Computed values

Formula & Space group & Functional & Result \\
\hline
monoclinic CaMg11Ag & C2/m & DFT (r2SCAN) & distance between the nearest magnesium and silver atoms 2.88 angstrom; first-neighbor distance r(Mg–Mg) 2.88 angstrom; distance between the nearest calcium and magnesium atoms 3.61 angstrom \\
PtCu2Au6 & C2/m & DFT (r2SCAN) & first-neighbor distance r(Cu–Cu) 2.66 angstrom; distance between the nearest copper and gold atoms 2.67 angstrom; distance between the nearest platinum and gold atoms 2.85 angstrom \\
orthorhombic Ca5Ag2Au2 & Cmce & DFT (r2SCAN) & first-neighbor distance r(Au–Au) 2.87 angstrom; distance between the nearest calcium and gold atoms 3.09 angstrom; distance between the nearest calcium and silver atoms 3.12 angstrom \\
Fr2PoBr2Cl4 & I4/mmm & r2SCAN+rVV10 & distance between the nearest polonium and chlorine atoms 2.61 angstrom; distance between the nearest polonium and bromine atoms 2.76 angstrom; distance between the nearest francium and chlorine atoms 3.78 angstrom \\
tetragonal TiGaAl & I41/amd & DFT (r2SCAN) & distance between the nearest titanium and aluminum atoms 2.71 angstrom; first-neighbor distance r(Ga–Ga) 2.72 angstrom \\
In3I2Cl & I4/mmm & r2SCAN+rVV10 & distance between the nearest indium and chlorine atoms 3.11 angstrom; distance between the nearest indium and iodine atoms 3.38 angstrom \\
monoclinic Fe2Ni6Ga & C2/m & DFT (r2SCAN) & distance between the nearest iron and nickel atoms 2.41 angstrom; distance between the nearest nickel and gallium atoms 2.46 angstrom \\
Sc2Rh5ZnB2 & P4/mbm & DFT (r2SCAN) & distance between the nearest rhodium and boron atoms 2.17 angstrom; distance between the nearest rhodium and zinc atoms 2.60 angstrom; distance between the nearest scandium and boron atoms 2.60 angstrom \\